Computed values

formula  symmetry  functional  result
fergusonite NbLaO$_4$  C2/c  PET-OMAD-S (machine-learned potential)  conventional cell volume 335.1 Å³; number of formula units Z 4; volume per atom 13.96 Å³
B$_5$PAs$_2$Sb$_2$  Imm2  GGA-PBEsol  conventional cell volume (20 atoms) 294.6 Å³; volume per atom 14.73 Å³
ZnPd$_2$Ti  I4/mmm  MACE-MPA-0 (machine-learned potential)  conventional cell volume 119.8 Å³; number of atoms in the cell 8
PdCu3Au  Cm  r²SCAN  conventional cell volume 135.1 Å³; number of formula units Z 2
Zn$_3$Ni$_2$Ta$_2$  C2/m  r²SCAN  conventional cell volume (Z = 2) 194.7 Å³
VLiO$_2$F$_2$  P2$_1$  r2SCAN+U  conventional cell volume 124.8 Å³; number of atoms in the cell 12
ZnGe$_5$AsF  Imma  r²SCAN  conventional cell volume (32 atoms) 675.5 Å³
KHf2V3O12  R-3c  r²SCAN  conventional cell volume (hexagonal axes, 108 atoms) 1808 Å³